ZrSe₂ (space group P-3m1) by GFN1-xTB (tight binding) (remark: doubtful: it relaxed to a cell whose proportions differ from the given one's by over 8%) => cell volume V 73.33 Å³, number of formula units Z 1
Co₂Ga₃Sn (space group Fmm2) by PET-OMat-S (machine-learned potential) => cell volume V 382.3 Å³, number of atoms in the cell 24, volume per atom 15.93 Å³
GaAlNAs (space group P3m1) by SevenNet-l3i5 (machine-learned potential) => cell volume V (4 atoms) 68.30 Å³
TaV₅Si₂ (space group P-4m2) by r2SCAN => cell volume V 107.9 Å³, number of atoms in the cell 8, volume per atom 13.49 Å³
Mg₂ZnCl₆ (space group C2/m) by MACE-MPA-0+D3(BJ) (machine-learned potential) => cell volume V 389.1 Å³, number of atoms in the cell 18, volume per atom 21.62 Å³
Fe₃Si (space group Pm-3m) by SevenNet-l3i5 (machine-learned potential) => cell volume V (4 atoms) 44.59 Å³
ThCr2Si2-type BaPd₂As₂ by PET-OMat-S (machine-learned potential) => cell volume V (Z = 2) 216.3 Å³
Sm2O2(SO4) (space group C2/c) by r2SCAN => cell volume V (Z = 4) 449.6 Å³
Al₂S₂Se (space group I4₁md) by r²SCAN+D4 => cell volume V 481.6 Å³, number of formula units Z 4
D019 WCo3 (space group P63/mmc) by PBEsol => cell volume V (8 atoms) 89.07 Å³
Be2ZnCd3Te6 (space group P1) by HSE06 => cell volume V (12 atoms) 351.6 Å³
BeClF (space group P2₁2₁2₁) by r2SCAN => cell volume V (Z = 4) 197.5 Å³
Fr₅H₃I₂ (space group C2/m) by r²SCAN+rVV10 => cell volume V 876.0 Å³, number of atoms in the cell 20
Ca₂Sc₃GaB₄O₁₄ (space group R3) by r2SCAN => cell volume V (hexagonal axes, Z = 3) 1084 Å³, volume per atom 15.06 Å³
RbKZnO2 (space group I4mm) by SevenNet-l3i5 (machine-learned potential) => cell volume V 228.8 Å³, number of atoms in the cell 10
Ti2Cr2C3 (space group C2/m) by r2SCAN => cell volume V (Z = 2) 147.0 Å³
RbLi₂BrCl₂ (space group Immm) by r²SCAN+rVV10 => cell volume V 286.9 Å³, number of atoms in the cell 12
Sn₂PbSiO₈ (space group Imm2) by PET-MAD-S 1.6 (machine-learned potential) => cell volume V 274.9 Å³, number of atoms in the cell 24
RuCu₃Ni₅ (space group Imm2) by HSE06 (remark: doubtful: the cell isn't fully relaxed) => cell volume V 218.0 Å³, number of formula units Z 2
LuTeH (space group P-6m2) by vdW-DF-cx => cell volume V (3 atoms) 54.11 Å³
WMo₂Se₄S₂ (space group P-6m2) by r²SCAN+D4 => cell volume V 184.3 Å³, number of formula units Z 1
Mg₂AsBr (space group R3m) by SevenNet-0+D3(BJ) (machine-learned potential) => cell volume V (hexagonal axes, 12 atoms) 336.1 Å³, volume per atom 28.01 Å³
Hf₄MoIr₃ (space group I4/mmm) by r2SCAN => cell volume V 277.4 Å³, number of atoms in the cell 16
NiAgBi₄ (space group P4/mmm) by MACE-MPA-0 (machine-learned potential) => cell volume V 163.6 Å³, number of atoms in the cell 6, volume per atom 27.27 Å³
Pt4SeS3O16 (space group Imm2) by PBE0-1/3 => cell volume V 549.7 Å³, number of formula units Z 2
Nb₂IrAl₅ (space group C2/m) by PET-OMat-S (machine-learned potential) => cell volume V 258.6 Å³, number of atoms in the cell 16, volume per atom 16.16 Å³
LaPt4Zn (space group F-43m) by optB88-vdW => cell volume V (Z = 4) 455.2 Å³, volume per atom 18.97 Å³
L12 TiAl₃ (space group Pm-3m) by PBEsol => cell volume V (Z = 1) 61.76 Å³, volume per atom 15.44 Å³
Cs₄TiSe₄ (space group P-43m) by LDA => cell volume V (9 atoms) 338.0 Å³, volume per atom 37.55 Å³
BeB₇ (space group C2/m) by r²SCAN+rVV10 => cell volume V (Z = 4) 234.2 Å³, volume per atom 7.320 Å³
Hg₂Ga (space group P-62m) by PBEsol => cell volume V (Z = 3) 198.5 Å³
Al₅N₄P (space group I-4m2) by MACE-MPA-0 (machine-learned potential) => cell volume V (20 atoms) 246.5 Å³